At the PBEsol+DMFT at 600 K with a fixed double counting, paramagnetic level, rhombohedral NaTiSe2 (space group R-3m) (double counting: fixed, bands: pbesol, kelvin: 600) shows a DMFT spectral gap in the paramagnetic state of 0.0 eV, a DFT+DMFT mass enhancement factor of 1.74, an electronic specific heat coefficient γ per formula unit from dynamical mean-field theory of 19.0 mJ/(mol K²), a largest persistent on-site moment along one axis in the paramagnetic DMFT solution of 0.60 μ_B and a largest instantaneous local magnetic moment along one axis from DMFT of 1.58 μ_B.
At the r2SCAN+DMFT at 600 K with a fixed double counting, paramagnetic level, tetragonal Co3Pd4 (space group I4/mmm) (double counting: fixed, bands: r2scan, kelvin: 600) shows a DMFT spectral gap in the paramagnetic state of 0.0 eV, a largest persistent on-site moment along one axis in the paramagnetic DMFT solution of 1.27 μ_B and a largest instantaneous local magnetic moment along one axis from DMFT of 1.79 μ_B.
According to PBEsol+DMFT at 600 K with a fixed double counting, paramagnetic, orthorhombic NbNiAs (space group Pnma) (double counting: fixed, bands: pbesol, kelvin: 600) has a DMFT spectral gap in the paramagnetic state of 0.0 eV, a DFT+DMFT mass enhancement factor of 1.18, an electronic specific heat coefficient γ per formula unit from dynamical mean-field theory of 1.0 mJ/(mol K²), a largest persistent on-site moment along one axis in the paramagnetic DMFT solution of 0.02 μ_B and a largest instantaneous local magnetic moment along one axis from DMFT of 1.72 μ_B.
According to PBEsol+DMFT at 600 K with a fixed double counting, paramagnetic, Ni2BeSi (space group P21) (double counting: fixed, bands: pbesol, kelvin: 600) has a DMFT spectral gap in the paramagnetic state of 0.0 eV, a DFT+DMFT mass enhancement factor of 1.18, an electronic specific heat coefficient γ per formula unit from dynamical mean-field theory of 3.1 mJ/(mol K²), a largest persistent on-site moment along one axis in the paramagnetic DMFT solution of 0.03 μ_B and a largest instantaneous local magnetic moment along one axis from DMFT of 0.95 μ_B.